crystal	space group	theory	result
Cu5O6	C2/m	r²SCAN+rVV10	cell volume V 227.5 Å³; number of atoms in the cell 22; volume per atom 10.34 Å³
Cu3P	Pm-3m	PBEsol+D3(BJ)	conventional cell volume (4 atoms) 78.05 Å³
BaO9Sr2V3	No. 164	MACE-MPA-0 (machine-learned potential)	volume of the conventional unit cell 185.2 Å³; number of atoms in the cell 15
Ag3CuTi4Zr4	No. 8	DFT (PBEsol)	unit cell volume 435.0 Å³; number of formula units Z 2; volume per atom 18.12 Å³